r2SCAN+rVV10 predicts that glassy Y0.54Hf0.46Ox (remark: a learned potential made the glass) has a density of 7.08 g/cm³.

r2SCAN+U+rVV10 predicts that Au1 Cr2 O4 Sb1 (space group P3, trigonal) has a density of 7.51 g/cm³, an energy above competing phases of 41 meV/atom and a states at Fermi level of 0.04 per eV per atom.

r2SCAN predicts that amorphous Co66Ta17B11Ga6 (remark: a learned potential made the glass) has a density of 10.8 g/cm³.

r2SCAN predicts that melt-quenched amorphous Fe0.65Nb0.19B0.16 (remark: a learned potential made the glass) has a density of 7.705 g/cm³, a mean coordination of 12.229, a mean bond length of 2.576 Å and a formation energy of 0.045 eV/atom.

r2SCAN predicts that melt-quenched amorphous tungsten-lanthanum (80 at.% W and 20 at.% La) (remark: a learned potential made the glass) has a density of 13.829 g/cm³ and a formation energy of 0.504 eV/atom.

r2SCAN+rVV10 gives Cu4 Ni1 P2 (space group Cmcm, orthorhombic) a density of 7.03 g/cm³, an energy above competing phases of 37 meV/atom, a cohesive energy of 4.23 eV/atom and a states at Fermi level of 0.41 per eV per atom.

r2SCAN+rVV10 gives amorphous Zn76In24 oxide (remark: a learned potential made the glass) a density of 6.05 g/cm³.

HSE06 predicts that Ca3 O32 Sn1 V12 (space group P1, triclinic) has a density of 3.43 g/cm³ and an energy above competing phases of 54 meV/atom.

r2SCAN gives TlCo2Te2 (space group Cmmm) a density of 7.79 g/cm³, an energy above competing phases of 117 meV/atom, a cohesive energy of 3.28 eV/atom and a states at Fermi level of 0.07 per eV per atom.

r2SCAN predicts that Ti6SnN3 (space group Cmcm) has a density of 5.70 g/cm³, an energy above competing phases of 39 meV/atom, a cohesive energy of 5.91 eV/atom and a states at Fermi level of 0.53 per eV per atom.

r2SCAN+rVV10 predicts that glassy boron zirconium silicon oxynitride (B0.66Zr0.22Si0.12O1.278N0.262) (remark: a learned potential made the glass) has a density of 2.972 g/cm³, a Young's modulus of 73.183 GPa, a mean coordination of the cations of 3.826, a mean bond length of 1.691 Å and a formation energy of -2.498 eV/atom.

r2SCAN gives O5 Sr2 Y2 (space group P21/m, monoclinic) a density of 5.17 g/cm³ and a cohesive energy of 6.33 eV/atom.